Crystal  Space group  Case  Method  Result
KAlSiO$_4$  I$\bar{4}$, No. 82  lead dopant on an aluminum site, 1 of 4 replaced  mBJ  net spin moment of the cell 1 μB; largest spin moment on one atom 0.185 μB
CaReB$_4$  Pbam, No. 55  (2 1 1) face  r2SCAN  surface energy 2.19 J/m²
TiPo$_3$O$_8$  Ia$\bar{3}$, No. 206  -  HSEsol  formation energy -1.56 eV per atom
2H-AgGaO2  P63/mmc  at 600 K  r2SCAN  median free path (heat carriers) 17 nm; median speed (heat carriers) 3.6 km/s; median lifetime (heat carriers) 4.9 ps
Mg$_2$FeGa$_3$  Cmcm, No. 63  -  r2SCAN  states at the Fermi level per eV per atom of its element (Fe 3d) 0.63; states at the Fermi level per eV per atom of its element (Ga 4s) 0.055; states at the Fermi level per eV per atom of its element (Ga 4p) 0.22
La$_2$NiTcO$_6$  P2$_1$/c, No. 14  -  r2SCAN  calculated least direct gap 1.37 eV; calculated band gap with spin-orbit coupling 1.28 eV
Heusler AgAuZn$_2$  -  wavelength: 633, thickness: 10  r2SCAN  least plasma energy over polarisations 9.30 eV; ratio of the second-greatest to the greatest of the three principal plasma energies 1; reflectance at 633 nm 93 %; plasmonic quality −ε1/ε2 at 633 nm 7.08; lightness L* 84; redness a* 24
LuCu$_2$  Imma, No. 74  -  r2SCAN  unscreened plasma energy of free electrons 5.03 eV; least unscreened plasma energy over polarisations 4.20 eV; lowest plasmon 6.19 eV; plasmonic quality −ε1/ε2 at 633 nm 1.1; sunlight absorbed by an opaque piece 30 %; daylight through a 10 nm film 37 %